With r2SCAN + SOC, we obtain for mobile holes (h⁺) in Zn4CdSe4S (Imm2) a Seebeck coefficient at 300 K (doping 1e+18 per cm³) of 500 μV/K, a Seebeck coefficient at 300 K (doping 1e+19 per cm³) of 308 μV/K, a Seebeck coefficient at 300 K (doping 1e+20 per cm³) of 141 μV/K and a Seebeck coefficient at 300 K (doping 1e+21 per cm³) of 48 μV/K.